[PET-MAD-S 1.6+D3(BJ) (machine-learned potential)] Ba2SrO3 (space group P-3m1): volume of the conventional unit cell = 117.6 Å³, number of atoms in the cell = 6
[DFT (r2SCAN)] ScTi4Cu (space group P4/mmm): volume of the conventional unit cell (Z = 1) = 104.8 Å³
[rVV10] NbMoSe4 (space group Pmma): volume of the conventional unit cell = 264.4 Å³, number of atoms in the cell = 12, volume per atom = 22.03 Å³
[GFN1-xTB (tight binding)] Al2GaAs3 (space group I-4m2): volume of the conventional unit cell (Z = 2) = 269.3 Å³
[r2SCAN+rVV10] Li2ZrBi2 (space group P-3m1): volume of the conventional unit cell = 121.3 Å³, number of atoms in the cell = 5, volume per atom = 24.26 Å³
[DFT (r2SCAN)] WRhPdPt (space group P4mm): volume of the conventional unit cell (4 atoms) = 59.64 Å³
[DFT (PBE)] Cd2Be2S3Te (space group P3m1): volume of the conventional unit cell = 176.6 Å³, number of formula units Z = 1
[DFT (PBEsol)] ZrNi7Si8 (space group Cmmm): volume of the conventional unit cell = 381.5 Å³, number of atoms in the cell = 32
[DFT (PBE)] MnZnTi2O6 (space group R3): volume of the conventional unit cell (hexagonal axes, 30 atoms) = 324.7 Å³, volume per atom = 10.82 Å³
[DFT (PBEsol)] Cs2CaBr2I2 (space group I4/mmm): volume of the conventional unit cell (14 atoms) = 600.2 Å³
[SG4] InAl2N3 (space group P-3m1): volume of the conventional unit cell = 57.97 Å³, number of atoms in the cell = 6
[PET-OMat-S (machine-learned potential)] LiMoOsAl (space group F-43m): volume of the conventional unit cell (16 atoms) = 223.4 Å³
[DFT (PBEsol)] AuCuSn2 (space group P3m1): volume of the conventional unit cell = 244.4 Å³, number of formula units Z = 3, volume per atom = 20.36 Å³
[optB88-vdW] NbAsS (space group Immm): volume of the conventional unit cell = 218.3 Å³, number of atoms in the cell = 12
[SOGGA] Y3Ag2In (space group P4/mmm): volume of the conventional unit cell (6 atoms) = 142.0 Å³, volume per atom = 23.66 Å³
[DFT-LDA] RhTeBr (space group P3m1): volume of the conventional unit cell = 70.28 Å³, number of formula units Z = 1